With r2SCAN meta-GGA, we obtain for the Hf-Pt-Cu compound HfPtCu (space group I4mm, tetragonal) a Cu quadrupolar coupling constant CQ (absolute value) of 10.4 MHz and a maximum copper nuclear quadrupole resonance (NQR) frequency of 5.22 MHz. Calculations on calcium lanthanum iridium oxide (CaLa2IrO6) (space group P21/c, monoclinic) with r2SCAN meta-GGA yield a La quadrupolar coupling constant CQ (absolute value) of 56.4 MHz and a maximum lanthanum nuclear quadrupole resonance (NQR) frequency of 12.0 MHz. With r2SCAN meta-GGA, we obtain for BaMg3(CO3)4 (space group R32, rhombohedral) a Mg quadrupolar coupling constant CQ (absolute value) of 2.63 MHz and a maximum magnesium nuclear quadrupole resonance (NQR) frequency of 0.771 MHz. With r2SCAN meta-GGA, we obtain for Rb2LiBO3 (space group C2) a B quadrupolar coupling constant CQ (absolute value) of 2.54 MHz and a maximum boron nuclear quadrupole resonance (NQR) frequency of 1.27 MHz. With r²SCAN+rVV10, we obtain for C5H6ClNO5 (space group P-1, triclinic) a Cl quadrupolar coupling constant CQ (absolute value) of 1.51 MHz and a maximum chlorine nuclear quadrupole resonance (NQR) frequency of 0.783 MHz. Calculations on the Sc-Zr compound ScZr (space group Cmcm, orthorhombic) with r2SCAN meta-GGA yield a Zr quadrupolar coupling constant CQ (absolute value) of 24.4 MHz and a maximum zirconium nuclear quadrupole resonance (NQR) frequency of 6.73 MHz. With r2SCAN meta-GGA, we obtain for lanthanum cobalt iridium silicide (La2CoIr3Si4) (space group P-4m2, tetragonal) a Co quadrupolar coupling constant CQ (absolute value) of 18.4 MHz and a maximum cobalt nuclear quadrupole resonance (NQR) frequency of 3.94 MHz. With r²SCAN+rVV10, we obtain for Cs2MnSnTe4 (space group Fddd) a Mn quadrupolar coupling constant CQ (absolute value) of 5.72 MHz, a maximum manganese nuclear quadrupole resonance (NQR) frequency of 1.67 MHz, an electric field gradient (EFG) Vzz at tin nuclei of -0.30 ×10²¹ V/m², an EFG asymmetry parameter η at the Sn site of 0.70, an electric field gradient (EFG) Vzz at tellurium nuclei of 48.0 ×10²¹ V/m² and an EFG asymmetry parameter η at the Te site of 0.38. Calculations on BaCuTeF (space group P4/nmm) with r2SCAN meta-GGA yield a Cu quadrupolar coupling constant CQ (absolute value) of 0.417 MHz, a maximum copper nuclear quadrupole resonance (NQR) frequency of 0.209 MHz, an electric field gradient (EFG) Vzz at tellurium nuclei of -2.49 ×10²¹ V/m², an EFG asymmetry parameter η at the Te site of 0.00, an electric field gradient (EFG) Vzz at fluorine nuclei of 0.20 ×10²¹ V/m² and an EFG asymmetry parameter η at the F site of 0.00. Calculations on C14H15NO3S (space group P21, monoclinic) with r²SCAN+rVV10 yield a S quadrupolar coupling constant CQ (absolute value) of 5.80 MHz and a maximum sulfur nuclear quadrupole resonance (NQR) frequency of 2.95 MHz. With r2SCAN meta-GGA, we obtain for Cu2MnGeTe2S2 (space group C2) a Mn quadrupolar coupling constant CQ (absolute value) of 26.5 MHz, a maximum manganese nuclear quadrupole resonance (NQR) frequency of 7.42 MHz, an electric field gradient (EFG) Vzz at germanium nuclei of -2.44 ×10²¹ V/m², an EFG asymmetry parameter η at the Ge site of 0.65, a Ge quadrupolar coupling constant CQ (absolute value) of 11.6 MHz and a maximum germanium nuclear quadrupole resonance (NQR) frequency of 1.86 MHz. Calculations on sodium indium tin bromide (NaInSn2Br8) (space group P2/m, monoclinic) with r²SCAN+rVV10 yield an In quadrupolar coupling constant CQ (absolute value) of 33.8 MHz, a maximum indium nuclear quadrupole resonance (NQR) frequency of 5.35 MHz, an electric field gradient (EFG) Vzz at tin nuclei of -3.79 ×10²¹ V/m² and an EFG asymmetry parameter η at the Sn site of 0.65. Calculations on LaSbO3 (space group P21/m, monoclinic) with r²SCAN+rVV10 yield a Sb quadrupolar coupling constant CQ (absolute value) of 475 MHz and a maximum antimony nuclear quadrupole resonance (NQR) frequency of 142 MHz. With r2SCAN meta-GGA, we obtain for the Sr-Ni-Cu compound SrNiCu2 (space group R-3m, rhombohedral) a Ni quadrupolar coupling constant CQ (absolute value) of 3.77 MHz, a maximum nickel nuclear quadrupole resonance (NQR) frequency of 1.89 MHz, an electric field gradient (EFG) Vzz at copper nuclei of 5.37 ×10²¹ V/m², an EFG asymmetry parameter η at the Cu site of 0.00, a Cu quadrupolar coupling constant CQ (absolute value) of 28.6 MHz and a maximum copper nuclear quadrupole resonance (NQR) frequency of 14.3 MHz. With r2SCAN meta-GGA, we obtain for Mn2Rh5CuB2 (space group P4/mbm) a Cu quadrupolar coupling constant CQ (absolute value) of 2.13 MHz, a maximum copper nuclear quadrupole resonance (NQR) frequency of 1.07 MHz, an electric field gradient (EFG) Vzz at boron nuclei of 0.47 ×10²¹ V/m², an EFG asymmetry parameter η at the B site of 0.28, a B quadrupolar coupling constant CQ (absolute value) of 0.466 MHz and a maximum boron nuclear quadrupole resonance (NQR) frequency of 0.236 MHz. With r2SCAN meta-GGA, we obtain for calcium lanthanum silicide (CaLaSi3) (space group Cmcm, orthorhombic) a La quadrupolar coupling constant CQ (absolute value) of 12.8 MHz and a maximum lanthanum nuclear quadrupole resonance (NQR) frequency of 2.60 MHz.